| Compound | Symmetry | Theory | Calculated onset above band gap [eV] | Onset of direct absorption at 10 per μm [eV] | Direct absorption at 589 nm [per μm] | Efficiency of an ideal solar cell 0.5 μm thick by direct absorption [%] |
|---|---|---|---|---|---|---|
| NaTlSe | Pnma | r²SCAN+rVV10 shifted to the HSE06 gap | 0.32 | 2.31 | 4.2 | 19.5 |